Calculated properties

Task: estimate the DFT-r2SCAN result for Tm2CaTe4 (P2/m) (remark: 4f levels left out).
Answer: computed band gap 0.97 eV

Task: estimate the QSGW result for titanium(IV) oxide (Fd-3m).
Answer: computed band gap 7.25 eV
As measured, TiO2 (phase not stated) has a band gap of 3.04 eV.

Task: estimate the DFT-HSE06 result for InTlCsH (Imm2).
Answer: computed band gap 0.00 eV

Q: What does DFT-HSE06 give for WAl6O12 (P-1)?
A: The computed band gap is 3.58 eV.

Task: estimate the vdW-DF-cx result for cobalt monoboride (Pnma).
Answer: computed band gap 0.00 eV
Experimentally, it has a band gap of 0 eV (a metal, no gap).

Q: What does DFT-HSE06 give for C6H8BrNO (P21/c)?
A: The computed band gap is 4.77 eV.

Q: What does PBEsol+DMFT give for In5Co4Fe (P4/mmm) (uniaxial strain ε = -0.8% along [110])?
A: The computed band gap is 0.00 eV.

Q: What does DFT-r2SCAN give for InAu8 (I4/mmm)?
A: The computed band gap is 0.00 eV.

Task: estimate the DFT-HSE06 result for CuNiYMg (F-43m).
Answer: computed band gap 0.00 eV

Q: What does DFT-HSE06 give for Ge3Si2C (P3m1) (+0.8% isotropic strain within the (11-20) plane)?
A: The computed band gap is 0.00 eV.

Task: estimate the DFT-HSE06 result for GaNbP2O12S (Cc).
Answer: computed band gap 4.38 eV

Q: What does DFT-r2SCAN give for Re2WCa2O12 (C2/c)?
A: The computed band gap is 3.62 eV.

Q: What does DFT-HSE06 give for Ni3OF5 (P1)?
A: The computed band gap is 2.91 eV.

Task: estimate the HSEsol result for potassium monosilicide (P3m1).
Answer: computed band gap 0.00 eV

Q: What does DFT-HSE06 give for tricalcium divanadate (I4122)?
A: The computed band gap is 4.81 eV.
In the lab, Ca3V2O8 (R3c) shows an optical gap of 3.5 eV (fundamental absorption boundary, optical absorption).

Q: What does DFT-HSE06 give for a film, in (001) orientation, of Ni2Fe (ca. 9 Å thick, outermost iron exchanged for cobalt)?
A: The computed band gap is 0.00 eV.